- orthorhombic SrErCuS3 [No. 63]: r²SCAN shear elastic modulus 19.1 GPa, Young modulus 51.9 GPa, Poisson ratio 0.36, density 5.36 g/cm3, bulk modulus under hydrostatic loading 61.6 GPa, universal anisotropy index (5G_V/GR + KV/KR − 6) 55
- monoclinic Ge2VF8 [No. 12], neutral F monovacancy (next to 1 Ge), 33-atom cell: r2SCAN+D3(BJ) calculated width of the largest electronic gap close to EF 0.904 eV, calculated ε(lowest unoccupied) − ε(highest occupied) 0.000 eV
- I-42d ZnGeAs2(110) on I-42d AgInS2(110): r2SCAN+rVV10 work of separation (WoS) 1.39 J/m², minimum distance across the interface 2.30 Å, dipole-induced energy shift at the interface -0.20 eV
- rhombohedral Mg3TiRh4 (11-20) surface [No. 166], 10.9 Å film: vdW-DF-C09 WF 4.0 eV
- orthorhombic InAl2N3 [No. 36]: r²SCAN Hill-averaged shear modulus GH 104.2 GPa, Young's modulus (Voigt–Reuss–Hill average) 263.7 GPa, νH 0.265, empirically estimated Vickers hardness 15.74 GPa, longitudinal sound speed in the polycrystalline material 8.140 km/s
- Cs2VTe2S [C2/m]: r2SCAN+SOC spin-orbit-induced spin splitting in the valence band 0.00 meV, spin-splitting parameter α of the valence band 0.00 eV Å, spin-splitting energy ΔE (CB) 0.00 meV, CB spin-splitting coefficient α 0.00 eV Å
- rhombohedral SnAs2S6 [No. 146]: HSE06 calculated Eg 1.8 eV
- hexagonal Zr6AlAs2 (10-10) surface [No. 189], 6.3 Å film: HISS calculated Eg 0.0 eV
- V2CdCl6 [C2/m]: rVV10 (remark: not the ground state) frequency of the lowest Γ-point optical mode (negative values denote imaginary frequencies) 45.24 cm^-1
- orthorhombic Au2GeSe3 [No. 44]: HSE06 frequency of the lowest Γ-point optical mode (negative values denote imaginary frequencies) -37.62 cm^-1
- GaSiP [R3m]: r²SCAN density 3.53 g/cm3, decomposition energy ΔEd (compound minus competing phases) 28 meV atom⁻¹, cohesive energy of the solid 3.95 eV atom⁻¹
- V5Mn [Imma]: r²SCAN Drude plasma frequency 4.53 eV, rms electron group velocity at EF 3.11 ×10⁵ m/s, figure of merit ρ0λ 8.11 ×10⁻¹⁶ Ω m², minimum plasma energy ħω_p 2.28 eV, maximum plasma frequency 5.95 eV, ρ × λ (best axis) 4.60 ×10⁻¹⁶ Ω m²
- Fm-3m Co2FeAl(110) on Pnma MoO3(100): r2SCAN+rVV10 (remark: this method failed a lab check: work of separation) work of interfacial separation 1.10 J/m²
- V15Mn [Cmmm]: r²SCAN average atomic basin volume of vanadium from Bader analysis 13.0 Å³, average atomic basin volume of manganese from Bader analysis 15.8 Å³
- tetragonal SrLa2AlN [No. 123]: HSE06 incompressibility 61 GPa
- HfZr2NiCu2Al3 [Amm2]: r²SCAN nearest-neighbour Cu–Al distance 2.50 Å, nearest-neighbour Ni–Al distance 2.53 Å, nearest-neighbour Hf–Ni distance 2.64 Å, nearest-neighbour Zr–Ni distance 2.68 Å